Simulation summary

formula; space group; functional; result
zinc-blende gallium antimonide; #216; LDA; "unit cell volume 220.8 Å³; number of atoms in the cell 8; volume per atom 27.60 Å³"
triclinic Zn8Ti7SiN16; #1; PBEsol; unit cell volume (Z = 1) 371.5 Å³
tetragonal TiZrO4; #88; SevenNet-l3i5 (machine-learned potential); "unit cell volume 266.1 Å³; number of formula units Z 4"
monoclinic Ca2Hg3Cu2; #12; PBEsol; "unit cell volume 290.7 Å³; number of formula units Z 2"
B2 CoGa; #221; PBEsol; "unit cell volume 22.90 Å³; number of formula units Z 1"
cubic CsTlF3; #221; SevenNet-0 (machine-learned potential); "unit cell volume 110.4 Å³; number of formula units Z 1"
rhombohedral Li4ZnN2; #166; PBEsol; "unit cell volume (hexagonal axes) 213.8 Å³; number of formula units Z 3"
orthorhombic Li3Lu2ScPt3Sn3; #44; PBE0-1/3+SOC; "unit cell volume 420.6 Å³; number of atoms in the cell 24"
tetragonal Tl2MnBr2Cl4; #139; LDA; "unit cell volume 425.7 Å³; number of atoms in the cell 18"
rock-salt lanthanum antimonide; -; PBEsol; "unit cell volume 268.7 Å³; number of atoms in the cell 8"
orthorhombic TiVGe2; #44; PBEsol; "unit cell volume 118.9 Å³; number of atoms in the cell 8"
B2 MgAg; Pm-3m; r²SCAN; "unit cell volume 36.06 Å³; number of atoms in the cell 2"
B2 TiZn; #221; r²SCAN; unit cell volume (Z = 1) 30.42 Å³
EuTa2O6; P4/mmm; r²SCAN; "unit cell volume 123.0 Å³; number of formula units Z 1"
tetragonal GdFe2Si2; #139; PET-OMat-S (machine-learned potential); unit cell volume (10 atoms) 152.0 Å³
monoclinic In3Ga3P2As4; #6; optPBE-vdW; "unit cell volume 311.0 Å³; number of formula units Z 1"